{"compound": "LiBSe3", "space_group": "P-1", "method": "r2SCAN", "DOS effective mass m_d* of the conduction band [m0]": 2.1, "CB effective density of states at 300 K [per cm³]": 7.7e+19, "CB1–CB2 separation [eV]": 0.61, "effective mass of a hole (m*_h) [m0]": 1.1, "m_h* (DOS) [m0]": 2.6, "N_V (300 K) [per cm³]": 1.1e+20}
{"compound": "rubidium barium rhenium oxide (RbBa2ReO6)", "space_group": "P2_1/c", "method": "r2SCAN", "DOS effective mass m_d* of the conduction band [m0]": 1.5, "CB effective density of states at 300 K [per cm³]": 4.4e+19, "CB1–CB2 separation [eV]": 0.00, "effective mass of a hole (m*_h) [m0]": 5.4, "m_h* (DOS) [m0]": 8.2, "N_V (300 K) [per cm³]": 5.9e+20}
{"compound": "K3ScU2O9", "space_group": "P-3m1", "method": "r2SCAN", "DOS effective mass m_d* of the conduction band [m0]": 24, "CB effective density of states at 300 K [per cm³]": 2.9e+21, "CB1–CB2 separation [eV]": 0.00, "effective mass of a hole (m*_h) [m0]": 1.8, "m_h* (DOS) [m0]": 2.8, "N_V (300 K) [per cm³]": 1.2e+20}
{"compound": "Ba3AsP", "space_group": "P2_1/c", "method": "r2SCAN+rVV10", "DOS effective mass m_d* of the conduction band [m0]": 2.2, "CB effective density of states at 300 K [per cm³]": 8e+19, "CB1–CB2 separation [eV]": 0.00, "effective mass of a hole (m*_h) [m0]": 1.1, "m_h* (DOS) [m0]": 2.1, "N_V (300 K) [per cm³]": 7.8e+19}